Simulation summary

* Ti2Ni2InSb (space group P-4m2): r2SCAN conventional cell volume (6 atoms) 103.0 Å³
* CoPd2Ni2 (space group R3m): PBEsol conventional cell volume (hexagonal axes, Z = 3) 184.2 Å³, volume per atom 12.28 Å³
* Cs2TeCl4Br2 (space group I4/mmm): HSE06 conventional cell volume 651.0 Å³, number of formula units Z 2, volume per atom 36.17 Å³
* La2Zn2AlGa (space group Cm): r2SCAN conventional cell volume (12 atoms) 272.7 Å³
* Ba3SeF3 (space group R-3): r2SCAN+rVV10 conventional cell volume (hexagonal axes, Z = 6) 1155 Å³, volume per atom 27.51 Å³
* AuAlS2 (space group P-3m1): MACE-MPA-0 (machine-learned potential) conventional cell volume (Z = 1) 70.22 Å³
* CaAgAsO4 (space group Cmcm): r2SCAN+D3(BJ) conventional cell volume (28 atoms) 383.0 Å³, volume per atom 13.68 Å³
* Ga2BAs3 (space group Imm2): PET-MAD-S 1.6 (machine-learned potential) conventional cell volume 231.9 Å³, number of formula units Z 2
* InGa3P2As2 (space group P3m1): optB88-vdW conventional cell volume (8 atoms) 192.0 Å³
* In2S2Te (space group Immm): r2SCAN conventional cell volume (10 atoms) 273.9 Å³
* Hf2TiTe9 (space group P-1): r2SCAN+D3(BJ) conventional cell volume 682.6 Å³, number of formula units Z 2
* Na3Li3BeS4 (space group P63mc): HSEsol conventional cell volume 370.9 Å³, number of formula units Z 2
* B2 HfCo (space group Pm-3m): PBEsol conventional cell volume (2 atoms) 30.14 Å³
* ThCr2Si2-type SrCo2Si2 (space group I4/mmm): PBEsol conventional cell volume 159.1 Å³, number of atoms in the cell 10
* Hf2InO (space group R3m): LDA conventional cell volume (hexagonal axes) 191.2 Å³, number of formula units Z 3
* PdPt4 (space group C2/m): r2SCAN conventional cell volume 152.4 Å³, number of atoms in the cell 10